SrLa2Te4 [I-42d, no. 122] was studied in HSE06, where its magnetic moment equals 0.00 μB per formula unit.

alpha-MnAs was studied in B3LYP, where its magnetic moment equals 4.0 μB per formula unit.

Within r2SCAN, Ba2YCoO5 [P21/c, no. 14] is found to have a magnetic moment of 0.00 μB per formula unit.

TiPd6Ge3Si3 [P-6m2] was studied in PBEsol (remark: another spin order may be lower), where its magnetic moment equals 0.81 μB per formula unit.

Within r2SCAN+rVV10, Ge2SeS [P21/m, no. 11] is found to have a magnetic moment of 0.00 μB per formula unit.

Rb2ZnPu3O12 [R-3m, no. 166] was studied in r2SCAN, where its magnetic moment equals 0.00 μB per formula unit.

Gd8Ta7WO32 [C2, no. 5] was studied in r2SCAN (remark: the magnetic order is undecided), where its magnetic moment equals 27.00 μB per formula unit.

Within r2SCAN, MnPdGa4 [F222] is found to have a magnetic moment of 0.00 μB per formula unit.

Within r2SCAN, Sc35FeSb18P18 [P3m1, no. 156] (remark: the magnetic order is undecided) is found to have a magnetic moment of 3.47 μB per formula unit.

Within r2SCAN+rVV10, Ti2SeS3 [P-3m1] is found to have a magnetic moment of 0.00 μB per formula unit.

Zn2ZrO4 [Pnnm, no. 58] was studied in r2SCAN, where its magnetic moment equals 0.00 μB per formula unit.

Within PBEsol, orthorhombic CaFeO3 is found to have a magnetic moment of 3.16 μB per formula unit.

AgFeS2 [I-42d] was studied in r2SCAN, where its magnetic moment equals 0.00 μB per formula unit.

Ag15AuB16O32 [P1, no. 1] was studied in r2SCANh, where its magnetic moment equals 0.00 μB per formula unit.

La2Co2Rh3B4 [Fmmm, no. 69] was studied in r2SCAN (remark: the magnetic order is undecided), where its magnetic moment equals 0.00 μB per formula unit.

Th2SiN2 [I4/mmm, no. 139] was studied in r2SCAN (remark: the magnetic order is undecided), where its magnetic moment equals 0.00 μB per formula unit.

Li3SmBi2 [P-3m1] was studied in PBEsol+U+SOC (remark: other calculations of this phase find no net moment), where its magnetic moment equals 5.64 μB per formula unit.

Ce2SbON [P42/mmc] was studied in r2SCAN, where its magnetic moment equals 0.00 μB per formula unit.

Ti2Fe2Ir2ZnAl [P-4m2] was studied in r2SCAN, where its magnetic moment equals 1.32 μB per formula unit.

Ti2CoIr [Fm-3m, no. 225] was studied in r2SCAN, where its magnetic moment equals 1.69 μB per formula unit.

Li2Ca2S3 [R-3m, no. 166] was studied in r2SCAN+rVV10, where its magnetic moment equals 0.00 μB per formula unit.

LiGe2Br5 [C2/m] was studied in r2SCAN+rVV10, where its magnetic moment equals 0.00 μB per formula unit.

Within r2SCAN, Li4ZnSi [P-3m1, no. 164] is found to have a magnetic moment of 0.00 μB per formula unit.

Within r2SCAN+rVV10, Mg2Hg2Te3I2 [P-3m1, no. 164] is found to have a magnetic moment of 0.00 μB per formula unit.